Calculated properties

Crystal & Space group & System & Method & Volume [Å³ per atom] \\
\hline
Ta4Pd & I4/m & - & r2SCAN & 17.5 \\
Ba2HgTe2 & #129 & - & r²SCAN+rVV10 & 39.3 \\
ScInN2 & #8 & - & r2SCAN & 14.9 \\
SrGaN & #129 & -2% [100] uniaxial strain & MACE-MPA-0 (machine-learned potential) & 19.1 \\